Simulation summary

At the rev-vdW-DF2 level, Ta4SeS (space group P4mm) shows a net magnetization of 0.00 μ_B/atom.